C15H14BrNO4 in P1 / r2SCAN+rVV10 / conventional cell volume (Z = 1): 328.7 Å³
HoNiZnSi2 in P4/nmm / r2SCAN meta-GGA / conventional cell volume: 157.5 Å³ / number of formula units Z: 2
Ni6B2As in Immm / r2SCAN meta-GGA / conventional cell volume (36 atoms): 349.9 Å³
TiZr2HfO8 in Pm / PET-OMAD-S (machine-learned potential) / conventional cell volume: 115.8 Å³ / number of formula units Z: 1
SrNaSb in P63/mmc / DFT (PBEsol) / conventional cell volume (Z = 2): 185.2 Å³ / volume per atom: 30.87 Å³
SrMgH4 in Cmc21 / r2SCAN meta-GGA / conventional cell volume (24 atoms): 297.4 Å³
Re3B in Cmcm / DFT (PBEsol) / conventional cell volume: 195.4 Å³ / number of formula units Z: 4 / volume per atom: 12.21 Å³
RuFe in P4/mmm / DFT (PBE) / conventional cell volume (Z = 1): 24.53 Å³ / volume per atom: 12.26 Å³
Si2GeSn in R3m / PET-OMAD-S (machine-learned potential) / conventional cell volume (hexagonal axes): 286.8 Å³ / number of formula units Z: 3
Cu2CdSiS4 in Pmn21 / revTPSS / conventional cell volume (16 atoms): 306.1 Å³
Nb6PbS16 in Amm2 / PET-OMat-S (machine-learned potential) / conventional cell volume: 1076 Å³ / number of atoms in the cell: 46
InScAu2S4 in P2221 / HSE06 hybrid DFT / conventional cell volume: 396.2 Å³ / number of formula units Z: 2